HSE06 hybrid DFT run on wurtzite ZnO (P63mc), Cu on Zn's site next to Si on Zn's site finished: net spin moment (charge +2) = 1 μB, net spin moment (charge +1) = 0 μB
r2SCAN meta-GGA run on CrB-type YGe finished: volume = 22.7 Å³ per atom
r2SCAN meta-GGA run on TaPd4Pt4 (I4/mmm) finished: nearest neighbours (Pt–Pt) = 2.72 Å, nearest neighbours (Ta–Pd) = 2.75 Å
r2SCAN meta-GGA run on Gd3Si2O6Cl5 (C2/m) finished: bulk over shear modulus = 1.89, longitudinal sound speed = 4.72 km/s, transverse sound speed = 2.62 km/s, mean sound speed = 2.92 km/s, Debye temperature = 321 K, minimum lattice thermal conductivity = 0.75 W/(m K)
r2SCAN meta-GGA run on Ba4AgCuO6 (Cmcm) finished: rms displacement along one axis at 0 K (Ag) = 0.039 Å, rms displacement along one axis at 0 K (Ba) = 0.037 Å, rms displacement along one axis at 0 K (Cu) = 0.038 Å, rms displacement along one axis at 0 K (O) = 0.063 Å
r2SCAN meta-GGA run on V2Co3Si (P63/mmc) finished: plasma frequency = 2.24 eV, rms Fermi velocity = 1.59 ×10⁵ m/s, resistivity times mean free path = 17.2 ×10⁻¹⁶ Ω m², lowest plasma frequency = 1.67 eV, highest plasma frequency = 2.47 eV, resistivity times mean free path along best axis = 14.2 ×10⁻¹⁶ Ω m²
r2SCAN meta-GGA run on Sr3Mg3Sn8 (Immm) finished: nearest neighbours (Sn–Sn) = 2.98 Å, nearest neighbours (Mg–Sn) = 3.00 Å, nearest neighbours (Sr–Sn) = 3.40 Å
DD-RSH-CAM run on ordered ZnTe0.75Se0.25 (P-43m), Se vacancy finished: transition level above valence band (+2/0) = 1.20 eV, transition level below conduction band (+2/0) = 1.33 eV
r2SCAN meta-GGA run on SrGaO(BO3) (Pccn) finished: vibrational free energy (50 K) = 85 meV/atom, vibrational free energy (100 K) = 83 meV/atom, vibrational free energy (200 K) = 73 meV/atom, vibrational free energy (298 K) = 57 meV/atom, vibrational free energy (600 K) = -27 meV/atom, vibrational free energy (1000 K) = -190 meV/atom
r2SCAN+rVV10 run on Ba4Ga2Te2S5 (P4/mbm) finished: formation energy = -1.82 eV per atom
r2SCAN meta-GGA run on LiCa3Si2N5 (C2/c) finished: electronic permittivity by r2SCAN = 4.73
r2SCAN meta-GGA run on Hf2NbCu (P4/mmm) finished: calculated band gap with spin-orbit coupling = 0.00 eV
r2SCAN with spin–orbit coupling run on MgGe2O5 (C2/c), electrons as charge carriers finished: Seebeck coefficient at 900 K (doping 1e+18 per cm³) = -493 μV/K, Seebeck coefficient at 900 K (doping 1e+19 per cm³) = -297 μV/K, Seebeck coefficient at 900 K (doping 1e+20 per cm³) = -124 μV/K
r2SCAN with independent particles and HSE06's gap run on perovskite ScVO3, gap: HSE06, wavelength: 589, thickness: 500 finished: spread of the onset of absorption between polarisations = 0.09 eV, absorption coefficient at 589 nm = 0.00 per μm, limiting solar efficiency of a film 500 nm thick = 8.0 %, electronic permittivity by independent particles = 6.03
r2SCAN meta-GGA run on PdSbF6 (Fm-3m) finished: states at the Fermi level per eV per atom of its element (Pd 4d) = 0.75, states at the Fermi level per eV per atom of its element (Sb 5s) = 0.10, states at the Fermi level per eV per atom of its element (Sb 5p) = 0.014, states at the Fermi level per eV per atom of its element (F 2p) = 0.021
r2SCAN meta-GGA run on CaCuTeF (P4/nmm) finished: volume = 18.8 Å³ per atom
r2SCAN meta-GGA run on V2CrGe6 (C222) finished: quadrupole coupling size (Cr) = 1.89 MHz, highest NQR line (Cr) = 1.05 MHz
HSE06 hybrid DFT run on BaTa2S6 (C2/m), biaxial ε_∥ = -1%, (100) plane finished: lattice constant a = 11.90 Å, lattice constant b = 4.668 Å, lattice constant c = 9.306 Å, density = 4.799 g/cm³, mean distance to the nearest neighbour = 2.396 Å, shortest distance from Ta to its first shell of neighbours = 2.252 Å
HSE06 hybrid DFT run on MgCN2 (R-3m) finished: calculated band gap = 5.08 eV
r2SCAN+rVV10 run on P-4m2 InGaAs2(001) [zincblende (100)] on P-4m2 Ga2AsP(100) [zincblende (110)] finished: work of separation = 0.86 J/m², shortest distance across = 2.35 Å, interface dipole = -1.02 eV
r2SCAN meta-GGA run on SrScIn (P4/nmm) finished: elastic constant (C11) = 75.0 GPa, elastic constant (C12) = 6.0 GPa, elastic constant (C13) = 27.5 GPa, elastic constant (C33) = 56.6 GPa, elastic constant (C44) = 18.6 GPa, elastic constant (C66) = 27.7 GPa
r2SCAN meta-GGA run on MgGa9Al2 (P6/mmm) finished: volume = 17.9 Å³ per atom
r2SCAN meta-GGA run on ScZrRuPd (F-43m) finished: mean Bader charge (Sc) = 1.55 e, mean Bader charge (Zr) = 1.55 e, mean Bader charge (Ru) = -1.70 e, mean Bader charge (Pd) = -1.40 e
r2SCAN meta-GGA run on SrGaNbO5 (C2/c) finished: elastic constant (C46) = 26.7 GPa
r2SCAN+rVV10 with HSE06 band edges run on Ba2P2S6 (P21/c), P vacancy finished: zero phonon line (electron capture at charge 0) = 2.32 eV, relaxation energy (electron capture at charge 0) = 0.87 eV, mean phonon energy (electron capture at charge 0) = 28 meV, lower bound on the Huang Rhys factor (electron capture at charge 0) = 31.6, classical barrier to nonradiative capture (electron capture at charge 0) = 0.61 eV, emission peak if radiative (electron capture at charge 0) = 1.45 eV
r2SCAN+rVV10 run on BaGeS2 (Pmc21) finished: hole mass (along a) = 0.35 m_e, hole mass (along c) = 1.2 m_e, hole mass (along b) = 1.6 m_e
r2SCAN meta-GGA run on scheelite-type BaWO4 (I41/a), W-site Zr, substitution level 1/8 finished: net spin moment of the cell = 2 μB, largest spin moment on one atom = 0.428 μB
r2SCAN meta-GGA run on Ag2ZnF8 (P21/c) finished: shear modulus = 16.9 GPa, Young's modulus = 43.5 GPa, Poisson ratio = 0.29, density = 4.88 g/cm³, hydrostatic bulk modulus = 32.3 GPa, universal anisotropy index = 2.7
HSE06 hybrid DFT run on K2SrNpTe4 (P2/m) finished: calculated least direct gap = 1.41 eV
r2SCAN+rVV10 and r2SCAN run on Ga2Te2Se (Cc) finished: elastic constant (C46) = 0.5 GPa
r2SCAN meta-GGA run on Pd5PtCu2 (Pbam) finished: states at the Fermi level = 1.01 per eV per atom
r2SCAN meta-GGA run on YMg2Cr3S8 (R-3m) finished: shear modulus = 31 GPa, Young's modulus = 83 GPa